Calculations on TiNiRhGe [I-4m2] with r²SCAN yield a bulk modulus K of 200 GPa.
With r2SCAN+U, we obtain for Ca2FeOsO6 [P21/m] a bulk modulus K of 176 GPa.
Calculations on K2Dy4Cu4S9 [C2/m] with r²SCAN yield a bulk modulus K of 61 GPa.
Calculations on VNi6In [P4/mmm, tetragonal] with r²SCAN yield a bulk modulus K of 203 GPa.
With r²SCAN, we obtain for Sc4RuIr2 [R-3m, rhombohedral] a bulk modulus K of 132 GPa.
With r²SCAN, we obtain for Yb3Ge5 [P-62m, hexagonal] a bulk modulus K of 59 GPa.
With r²SCAN, we obtain for NbCoAs [Pnma, orthorhombic] a bulk modulus K of 213 GPa.
Calculations on Si3As4 [C2/m, monoclinic] with r²SCAN yield a bulk modulus K of 25 GPa.
Calculations on Ti3FeIr2 [P4/mmm, tetragonal] with r²SCAN yield a bulk modulus K of 205 GPa.
With r2SCAN+rVV10, we obtain for SnS6 [P-1, triclinic] a bulk modulus K of 19 GPa.
Calculations on Na3CuFe2O6 [C2/m, monoclinic] with r2SCAN+U yield a bulk modulus K of 127 GPa.
With MACE-MPA-0 (machine-learned potential), we obtain for Fe2Ni7 [P-31m, trigonal] a bulk modulus K of 194 GPa.
With PET-OMat-S (machine-learned potential), we obtain for MgHfO3 (magnesium hafnate) [R-3, rhombohedral] a bulk modulus K of 144 GPa.
With r²SCAN, we obtain for Mn4SiB [P3m1, trigonal] a bulk modulus K of 115 GPa.
With r²SCAN, we obtain for YAu6Al [C2/m, monoclinic] a bulk modulus K of 124 GPa.
Calculations on CuPdAu7 [P-31m, trigonal] with EAM (force field) yield a bulk modulus K of 167 GPa.
Calculations on Ti3VC2P2 [P3m1, trigonal] with r²SCAN yield a bulk modulus K of 204 GPa.
Calculations on BaSnS2 [Pm, monoclinic] with r2SCAN+rVV10 yield a bulk modulus K of 43 GPa.
With r²SCAN, we obtain for YCu2 [Imma, orthorhombic] a bulk modulus K of 88 GPa.
With r²SCAN, we obtain for SrMg9Al3 [C2/m, monoclinic] a bulk modulus K of 44 GPa.
Calculations on La2Pd5Si2 [P4/mmm, tetragonal] with r²SCAN yield a bulk modulus K of 120 GPa.
With r²SCAN, we obtain for Ti6AuGa [Pm-3, cubic] a bulk modulus K of 131 GPa.
With PET-MAD-S 1.6 (machine-learned potential), we obtain for Cs4Na2PAs [P-6m2, hexagonal] a bulk modulus K of 12 GPa.
With r²SCAN, we obtain for Zr4Ag [I4/mmm] a bulk modulus K of 98 GPa.
As measured, NiO (Fm-3m) has a bulk modulus of 189 GPa. With revPBE, we obtain for NiO [Fm-3m] a bulk modulus K of 179 GPa.
Calculations on RuBiSb [P21/c] with r²SCAN yield a bulk modulus K of 113 GPa.
Calculations on C10H10CoI [Cmcm, orthorhombic] with r2SCAN+rVV10 yield a bulk modulus K of 11 GPa.
With r²SCAN, we obtain for CuZnPtO4 [Imma, orthorhombic] a bulk modulus K of 170 GPa.
Calculations on Zr4PdZn [P4/mmm, tetragonal] with PBEsol yield a bulk modulus K of 120 GPa.
Calculations on In6Ga [P21/c, monoclinic] with r²SCAN yield a bulk modulus K of 42 GPa.
With PBEsol, we obtain for HfZr2Cu [P4/mmm, tetragonal] a bulk modulus K of 116 GPa.
Calculations on Sr3FeTiO7 [I4mm, tetragonal] with r2SCAN+U yield a bulk modulus K of 146 GPa.